## orthorhombic Zr4AlC2 (space group Cmcm)
DFT-r2SCAN results
resistivity at 300 K: 38.0 μΩ cm

## Sc12Co6Cu (space group Im-3)
r2SCAN with spin–orbit coupling results
orbital moments (spins along a, Sc): -0.003 μB
orbital moments (spins along a, Co): 0.030 μB
orbital moments (spins along a, Cu): -0.006 μB

## Cr4GeTe8 (space group F-43m), (100) surface, ending in 2 Te over Cr2Te2
r2SCAN+rVV10 results
surface energy: 0.38 J/m²

## triclinic CaSi2O5 (space group P-1)
DFT-r2SCAN results
calculated band gap: 5.86 eV

## BaScPt2Ga2 (space group P-3m1)
DFT-r2SCAN results
volume: 21.9 Å³ per atom

## orthorhombic Al3NPAs (space group Imm2), uniaxial strain ∥ [010]: -0.5%
DFT-HSE06 results
calculated band gap: 1.17 eV

## tetragonal LaZnSi (space group I-4m2), at the lattice parameters of LaAuSi
DFT-PBEsol results
resistivity from phonons at 300 K (in the basal plane): 122.0 μΩ cm
resistivity from phonons at 300 K (along c): 98.59 μΩ cm
electron-phonon coupling constant λ: 0.890
electrons' mean free path at 300 K: 3.344 nm

## LaIn2Bi (space group P4/mmm)
DFT-r2SCAN results
volume: 28.7 Å³ per atom

## (3 1 2) tetragonal V4Co5Sb5 surface (space group I-4), terminated by Co over V4Co3Sb4 and, on the other side, terminated by CoSb over V4Co3Sb4
DFT-r2SCAN results
mean surface energy: 1.87 J/m²
mean tensile surface stress averaged over directions: 1.5 N/m

## LiTa3O8 (110)/Sr2SnS4 (010)
r2SCAN+rVV10 with HSE06 band edges results
valence offset (film less substrate): -2.28 eV
conduction offset (film less substrate): -0.96 eV

## orthorhombic B2NP (space group Pmn21)
PET-MAD-S 1.6 (machine-learned potential) results
remark: without LO-TO splitting
top optical phonon: 1025 cm⁻¹

## chalcopyrite CuBS2, temperature: 600, carriers: electrons, doping: 19
DFT-r2SCAN results
mobility of electrons at 600 K by AMSET along the second-best axis: 156 cm²/(V s)
share of polar phonons in the pure crystal's scattering of electrons at 600 K: 91 %
rate at which polar phonons scatter electrons in the pure crystal at 600 K: 25.2 per ps
mobility with 10¹⁹ electrons per cm³ at 600 K by AMSET: 67 cm²/(V s)
conductivity with 10¹⁹ electrons per cm³ at 600 K by AMSET: 107 S/cm
peak power factor with electrons at 600 K by AMSET along the best axis: 38.1 μW/(cm K²)